Computed values

A neutral Au vacancy (site 2 of 5) in Au12AgZn3 (space group P4/mmm) (32-atom cell) was studied in DFT-HSE06, where its average DOS within approximately ±0.4 eV of the Fermi level equals 0.232 states/eV per atom.
InSnBi (space group P3m1) was studied in mBEEF, where its E_f equals 0.11 eV per atom.
a tetragonal BaSrTi₂O₆(110) [perovskite (100)]/cubic CdS(110) junction was studied in r2SCAN+rVV10, where its interfacial work of separation equals 0.738 J/m², its shortest film–substrate distance equals 2.37 Å and its interface dipole potential step ΔV equals -0.812 eV.
Within DFT-r2SCAN, the Mo-Rh-Pt compound Mo₂Rh₂Pt (space group C2/c) is found to have a D(EF) of 0.80 per eV per atom.
Within r2SCAN+U, NaCa2PuO6 (space group P21/c) is found to have a net magnetization of 0.10 Bohr magnetons per atom.
The 193Ir Mössbauer spectrum of Ir3Cu (space group R-3m) was studied in DFT-r2SCAN, where its ⟨δ⟩ relative to Ir metal equals 0.14 mm/s.
Within DFT-r2SCAN, Ba2YInO5 (space group Cmc21) is found to have a root mean square displacement (RMSD) of Ba along the crystallographic a axis at 298 K of 0.084 Å, an rms displacement of Ba along the b axis at 298 K of 0.083 Å, a u_rms,∥c(Ba, 298 K) of 0.103 Å, a root mean square displacement (RMSD) of Y along the crystallographic a axis at 298 K of 0.073 Å, an rms displacement of Y along the b axis at 298 K of 0.070 Å and a u_rms,∥c(Y, 298 K) of 0.081 Å.
Within r2SCAN+rVV10, a mullite-type Bi₂Al₄O₉(010)/orthorhombic Sr₂Nb₂O₇(010) junction is found to have an interfacial work of separation of 0.608 J/m², a shortest film–substrate distance of 2.57 Å and an interface dipole potential step ΔV of -1.24 eV.